Ag<sub>3</sub>Sn (001) deposited on Sm (0001) was studied in r²SCAN+rVV10, where its work of separation equals 2.38 J m-2, its shortest interfacial contact distance equals 3.05 Å and its work function of Ag<sub>3</sub>Sn minus that of Sm equals 1.00 eV.
Be4 Mg1 Se5 (space group I-4) was studied in r²SCAN+rVV10, where its cell volume per atom equals 18.7 Å3/atom.
Ba2 Ga1 Pt6 Sn1 (space group C2/m) was studied in r2SCAN meta-GGA, where its average Bader charge of Ba equals 1.39 e, its average Bader charge of Pt equals -0.69 e, its average Bader charge of Ga equals 0.64 e and its average Bader charge of Sn equals 0.73 e.
Within r²SCAN+rVV10, Bi2Se2Cl7 (space group P4/n) is found to have a cell volume per atom of 26.1 Å3/atom.
Within r²SCAN+rVV10, C12H17NOZn (space group P-1) is found to have an energy above the hull (EAH) of 166 meV/atom, a crystal binding energy relative to isolated atoms of 4.55 eV/atom and a crystallographic density D<sub>x</sub> of 1.53 g/cc.
Within HSE06 hybrid DFT, Mn(H<sub>2</sub>PO<sub>4</sub>)<sub>2</sub>·2H<sub>2</sub>O (space group P2<sub>1</sub>/c) is found to have a computed band gap of 5.78 eV.
Fe<sub>0.74</sub>P<sub>0.16</sub>Ti<sub>0.1</sub> glass was studied in r2SCAN meta-GGA (remark: a learned potential made the glass), where its mass density ρ<sub>m</sub> equals 6.86 g/cc.
Al1 Co1 Ga1 Ru1 (space group F-43m) was studied in r2SCAN meta-GGA, where its cell volume per atom equals 12.5 Å3/atom.